| Crystal | Space group | System | Method | Result |
|---|---|---|---|---|
| PbSe | Cm | - | r2SCAN+rVV10 | average QTAIM atomic volume of Pb 27.1 Å3; average QTAIM atomic volume of Se 32.4 Å3 |
| Ce2N2Se | P-3m1 | at 300 K | r2SCAN meta-GGA | phonon frequency below which 50% of the heat is carried 77 cm⁻¹; phonon frequency below which 90% of the heat is carried 125 cm⁻¹ |
| Y3Ni2Au intermetallic | P4/mmm | - | r2SCAN meta-GGA | bare conduction-electron plasma energy Ep 5.51 eV; lowest unscreened intraband plasma energy over electric-field directions 5.02 eV; lowest plasmon energy ħω_pl 12.18 eV; plasmonic quality factor −ε1/ε2 at 633 nm 0.23; solar absorptance at zero transmittance 41 %; visible light transmittance of a 10 nm film 44 % |
| KCeSeS | R3m | - | r2SCAN+rVV10 | electron effective mass 16.00 m₀ |